| Crystal | Symmetry | Theory | Remark | Result |
|---|---|---|---|---|
| cubic W₂MnSi | Fm3̄m | PBEsol | not the ground state | unit cell volume 217.9 Å³; number of atoms in the cell 16 |
| orthorhombic NdNiAl₂ | Cmcm | PBEsol | - | volume of the unit cell 292.0 Å³; number of atoms in the cell 16 |